DFT results

triclinic Ni3IrAs4Se4 (P1, No. 1)
functional: r2SCAN
remark: the magnetic order is undecided
total spin moment: 0.00 μB per formula unit

rhombohedral Ba4ZrTi2SnO12 (R-3m, No. 166)
functional: HSE06
total spin moment: 0.00 μB per formula unit